DFT results

According to PET-OMAD-S (machine-learned potential), PtPd2 (space group I4/mmm, No. 139) has a lowest ω_opt(Γ) (< 0 if imaginary) of 118.5 cm-1, an αV/3 (300 K) of 12.27 10⁻⁶/K, a Grüneisen constant γ at 300 K of 3.054, a heat capacity at 300 K under constant pressure of 74.16 J/(mol K) and an entropy S at T = 298.15 K of 110.34 J/(mol K).

At the DFT (PBEsol) level, WIr (space group P4/mmm, No. 123) shows a lowest ω_opt(Γ) (< 0 if imaginary) of 125.3 cm-1, an αV/3 (300 K) of 5.791 10⁻⁶/K, an α⊥c(300 K) of 5.184 10⁻⁶/K, a linear thermal expansivity along c at 300 K of 7.004 10⁻⁶/K, a Grüneisen constant γ at 300 K of 2.342 and a heat capacity at 300 K under constant pressure of 49.08 J/(mol K).